First-principles data

Within r2SCAN meta-GGA, Pt₆RhMg in P4/mmm, #123 is found to have a normalized volume derivative of the magnetic moment, (V/M)(dM/dV) of 4.73 and a B of 228 GPa. Bi₂Ga₂Y₅ in Cmce, #64 was studied in r2SCAN+rVV10, where its normalized volume derivative of the magnetic moment, (V/M)(dM/dV) equals 0.09 and its B equals 64.6 GPa. GaMnRh₂ in Fm3̄m, #225 was studied in r2SCAN meta-GGA, where its normalized volume derivative of the magnetic moment, (V/M)(dM/dV) equals 0.42 and its B equals 199 GPa. Within r2SCAN meta-GGA, CuYbPbSe₃ in Cmcm, #63 is found to have a normalized volume derivative of the magnetic moment, (V/M)(dM/dV) of -0.10 and a B of 43.3 GPa. Sc6CoIn2 in P-62m was studied in r2SCAN meta-GGA, where its normalized volume derivative of the magnetic moment, (V/M)(dM/dV) equals 0.33 and its B equals 71.7 GPa. Within r2SCAN+rVV10, VAg₂F₈ in C2/m, #12 is found to have a normalized volume derivative of the magnetic moment, (V/M)(dM/dV) of 0.08 and a B of 44.5 GPa. MnPd8Cu2 in C2/m was studied in r2SCAN meta-GGA, where its normalized volume derivative of the magnetic moment, (V/M)(dM/dV) equals 0.24 and its B equals 171 GPa. Within r2SCAN meta-GGA, MgCrB4 in I-4m2 is found to have a normalized volume derivative of the magnetic moment, (V/M)(dM/dV) of 3.33 and a B of 196 GPa. ZnCu₄Ni₃ in C2/m, #12 was studied in r2SCAN meta-GGA, where its normalized volume derivative of the magnetic moment, (V/M)(dM/dV) equals 7.62 and its B equals 178 GPa. Al₂Cu₃Zr in P6/mmm, #191 was studied in r2SCAN meta-GGA, where its normalized volume derivative of the magnetic moment, (V/M)(dM/dV) equals 1.25 and its B equals 134 GPa. Within r2SCAN meta-GGA, Ca2La6CoRu in Fm-3m is found to have a normalized volume derivative of the magnetic moment, (V/M)(dM/dV) of 11.6 and a B of 33.7 GPa. Within r2SCAN meta-GGA, MgCo6As3P in P-6m2 is found to have a normalized volume derivative of the magnetic moment, (V/M)(dM/dV) of 4.00 and a B of 168 GPa. NbCo5Al4 in P4/mmm was studied in r2SCAN meta-GGA, where its normalized volume derivative of the magnetic moment, (V/M)(dM/dV) equals 4.77 and its B equals 165 GPa. GaCoMg₂ in P6₃/mmc, #194 was studied in r2SCAN meta-GGA, where its normalized volume derivative of the magnetic moment, (V/M)(dM/dV) equals 2.06 and its B equals 66.4 GPa. Cu₄Rh₂Sr in I4/mmm, #139 was studied in r2SCAN meta-GGA, where its normalized volume derivative of the magnetic moment, (V/M)(dM/dV) equals 1.62 and its B equals 128 GPa. L12 Co₃Ta was studied in r2SCAN meta-GGA, where its normalized volume derivative of the magnetic moment, (V/M)(dM/dV) equals 1.30 and its B equals 252 GPa. Within r2SCAN meta-GGA, RuNiY₂ in Fm3̄m, #225 is found to have a normalized volume derivative of the magnetic moment, (V/M)(dM/dV) of 4.36 and a B of 100 GPa. Y₄GeBi₂ in I4̄2d, #122 was studied in r2SCAN+rVV10, where its normalized volume derivative of the magnetic moment, (V/M)(dM/dV) equals 0.39 and its B equals 65.3 GPa. Pd₁₂VZr₃ in P4/mmm, #123 was studied in r2SCAN meta-GGA, where its normalized volume derivative of the magnetic moment, (V/M)(dM/dV) equals 0.89 and its B equals 183 GPa. In₂Sr₈Ba in C2/m, #12 was studied in r2SCAN meta-GGA, where its normalized volume derivative of the magnetic moment, (V/M)(dM/dV) equals 0.51 and its B equals 13.8 GPa. Within r2SCAN+rVV10, cobalt(II) telluride in P4/nmm, #129 is found to have a normalized volume derivative of the magnetic moment, (V/M)(dM/dV) of 1.18 and a B of 30.3 GPa. Ti6CoIn2 in P-62m was studied in r2SCAN meta-GGA, where its normalized volume derivative of the magnetic moment, (V/M)(dM/dV) equals 3.20 and its B equals 108 GPa. Within r2SCAN meta-GGA, Cu₃Pt₁₂Ni in P4/mmm, #123 is found to have a normalized volume derivative of the magnetic moment, (V/M)(dM/dV) of 1.06 and a B of 247 GPa. Within r2SCAN meta-GGA, CrZr₁₀Sb₄As in I422, #97 is found to have a normalized volume derivative of the magnetic moment, (V/M)(dM/dV) of 1.70 and a B of 116 GPa. Within r2SCAN meta-GGA, AgFeSc₂ in P4/mmm, #123 is found to have a normalized volume derivative of the magnetic moment, (V/M)(dM/dV) of 1.91 and a B of 75.9 GPa. Within r2SCAN meta-GGA, Co₃Hf₂Mg in P4/mmm, #123 is found to have a normalized volume derivative of the magnetic moment, (V/M)(dM/dV) of 1.24 and a B of 112 GPa. Within r2SCAN meta-GGA, MnCu₃Se₄ in P4̄3m, #215 is found to have a normalized volume derivative of the magnetic moment, (V/M)(dM/dV) of -0.43. Within r2SCAN meta-GGA, TiLaOSe₂ in C2/m, #12 is found to have a normalized volume derivative of the magnetic moment, (V/M)(dM/dV) of 0.65 and a B of 92.9 GPa. VZrCuS₄ in Imma, #74 was studied in r2SCAN meta-GGA, where its normalized volume derivative of the magnetic moment, (V/M)(dM/dV) equals 0.52 and its B equals 90.8 GPa. Within r2SCAN meta-GGA, Y6SbP4 in Cmcm is found to have a normalized volume derivative of the magnetic moment, (V/M)(dM/dV) of -0.05 and a B of 78.3 GPa. Within r2SCAN meta-GGA, Rh2FeAl in Fm-3m is found to have a normalized volume derivative of the magnetic moment, (V/M)(dM/dV) of 0.39 and a B of 213 GPa. Within r2SCAN meta-GGA, SnCoFeHf in F4̄3m, #216 is found to have a normalized volume derivative of the magnetic moment, (V/M)(dM/dV) of 1.93 and a B of 148 GPa.